Computed values

crystal, space group, system, theory, remark, result, experimental value
MnS2, "R-3m, rhombohedral", -, HSE06, -, calculated monolayer energy gap 0.72 eV, -
petedunnite (CaZnSi2O6), C2/c, "interstitial H, in the growth that favours it most", r2SCAN with HSE06 band edges, -, formation energy E_f of the defect with charge +1 for a Fermi level at the top of the valence band -1.87 eV; formation energy E_f of the defect with charge -1 for a Fermi level at the top of the valence band 6.95 eV, -
"a-Si–Al–O–N (26.5 at.% Si, 11.4 at.% Al, 45.9 at.% O and 16.1 at.% N)", -, -, r2SCAN+rVV10, a learned potential made the glass; this method failed its lab check; its conductivities tend to be low, Allen-Feldman thermal conductivity at room temperature 1.09 W/m·K; thermal diffusivity a (T = 300 K) 0.541 mm²/s, -
AuAlSe2, "P42/m, tetragonal", constrained to the AgAlSe2 lattice, r2SCAN, -, calculated direct band gap 3.470 eV, -
AgOF(11-1) slab, "P-1, triclinic", -, r2SCAN, -, surface energy 0.24 J/m², -
Zr2Au2C, "R-3m, rhombohedral", -, PBEsol, without LO-TO splitting, maximum zone-center phonon frequency (no LO-TO splitting) 583 cm^-1, -
RbMgH2F, P4/mmm, +0.75% uniaxial strain along [110], r2SCAN, -, lowest zone-center optical phonon frequency (negative if imaginary) 159.4 cm^-1; ⟨ε∞⟩ 2.856; orientationally averaged refractive index in the long-wavelength limit 1.690, -
Rb2PdI2Cl4, "I4/mmm, tetragonal", -, r2SCAN+rVV10, -, mean Bader basin volume V_Bader of Rb 29.5 Å3; mean Bader basin volume V_Bader of Pd 15.1 Å3; mean Bader basin volume V_Bader of I 39.7 Å3; mean Bader basin volume V_Bader of Cl 30.2 Å3, -
BeAl2O4, "Fd-3m, cubic", temperature: 300, "Boltzmann equation in PET-MAD, on a structure that the potential relaxed and DFT didn't", -, "fractional contribution of the wave-like channel to κph at room temperature from the BTE using a machine-learning potential (MLP) 2.61 %; MLIP-BTE ratio of four-phonon to total scattering for heat-conducting modes at room temperature 2.9 %; thermal-conductivity-weighted median phonon mean free path at room temperature from the BTE with a machine-learning interatomic potential 59.3 nm; κph(300 K) along a from Boltzmann transport with a machine-learned force field 41.67 W/m·K; κph,b (300 K, MLIP + BTE) 41.67 W/m·K; c-axis phonon thermal conductivity κph at room temperature (Boltzmann transport equation, MLFF) 41.67 W/m·K", "BeAl2O4 (Pnma): thermal conductivity = 23 W/(m K) (single crystal, undoped)"
MoCrNi6, "P4/mmm, tetragonal", -, r2SCAN, -, bulk elastic modulus 219 GPa, -
Sc4SeS5, "C2/m, monoclinic", -, r2SCAN+rVV10, -, bulk elastic modulus 60 GPa, -
La3Bi2S, "P-3m1, trigonal", -, r2SCAN+rVV10, -, bulk resistivity times mean free path along the axis where the product is largest 53.7 ×10⁻¹⁶ Ω m², -
Sc2TeSe, "P63/mmc, hexagonal", -, r2SCAN, -, DOS at EF 0.37 per eV per atom, -
TiV2Sb, Ama2, -, r2SCAN, -, ΔHf -0.30 eV/atom, -
AuZn2, Cmcm, -, r2SCAN, -, average QTAIM charge of Au -0.78 e; average QTAIM charge of Zn 0.39 e, -
Eu, "Cmme, orthorhombic", -, r2SCAN, -, log-log slope of magnetic moment versus volume -0.01; bulk modulus (K) 15.2 GPa, "Eu (bcc, Im-3m): bulk modulus = 8.3 GPa (300 K)"
I4mm BaSrTi2O6(100) [perovskite (110)] on Fm-3m Mg2Si(110), -, -, r2SCAN+rVV10, -, W_sep 1.55 J/m²; shortest distance across the interface 1.93 Å; interfacial dipole -0.278 eV, -
K2AsHF6, "P1, triclinic", -, r2SCAN, -, energy above the convex hull 29 meV atom⁻¹; atomisation energy per atom 3.70 eV/atom; density ρ 2.59 g/cm3, -
Zr6MoCo5, Cmmm, -, r2SCAN, -, average QTAIM charge of Zr 1.30 e; average QTAIM charge of Mo -1.37 e; average QTAIM charge of Co -1.29 e, -
TaNb9C5, "P3m1, trigonal", "B at the C position (site 2 of 5), 6.67% B doping", HSE06, -, DOS near EF (about ±0.4 eV) 0.282 states/eV per atom, -
Ca8As5Cl, "I-4, tetragonal", -, r2SCAN+rVV10 shifted to the HSE06 gap, -, calculated absorption onset energy minus bandgap 0.27 eV; lowest photon energy with direct absorption coefficient α_dir ≥ 10 μm⁻¹ 2.53 eV; direct contribution to the absorption coefficient at 589 nm 0.13 per μm; η_max of an ideal 0.5 μm thick solar cell (direct transitions only) 15.4 %, -
ZrSiTe, -, "two-dimensional crystal, ε = +3% along the shortest lattice translation, zero transverse strain", r2SCAN, without LO-TO splitting, maximum zone-center phonon frequency (no LO-TO splitting) 336 cm^-1, -
In4P3As, P-43m, -, r2SCAN, -, "lowest zone-center optical phonon frequency (negative if imaginary) 62.74 cm^-1; κl,avg (300 K) 44.74 W/m·K; average lattice thermal conductivity of the isotopically pure crystal at room temperature 44.96 W/m·K", -
MgAl2Te3Se, "P1, triclinic", -, r2SCAN+rVV10 and r2SCAN, signs depend on the cell's orientation, "piezoelectric polarisation per unit strain, e31 0.01 C m⁻²; piezoelectric polarisation per unit strain, e32 -0.04 C m⁻²; piezoelectric polarisation per unit strain, e33 0.00 C m⁻²; piezoelectric polarisation per unit strain, e34 0.02 C m⁻²; piezoelectric polarisation per unit strain, e35 0.01 C m⁻²; piezoelectric polarisation per unit strain, e36 -0.14 C m⁻²", -